Calculated properties

Q: What does GGA-PBEsol give for a freestanding sheet of Pt$_{3}$S$_{2}$Te$_{2}$Se$_{2}$?
A: The mixing energy relative to isostructural Pt$_{3}$S$_{2}$Se$_{4}$ and Pt$_{3}$S$_{2}$Te$_{4}$ sheets is 6.540 meV atom⁻¹.